Computed values

With ωB97X, we obtain for Sn3Br4I2 (P-3m1) (+2% biaxial strain in the (0001) plane) a theoretical bandgap energy of 6.54 eV.

Calculations on ZrTi$_{4}$Ni (P4/mmm) with r2SCAN yield a modulus of the nickel nuclear quadrupole coupling e²Qq/h of 10.9 MHz and a highest-frequency Ni NQR line of 5.45 MHz.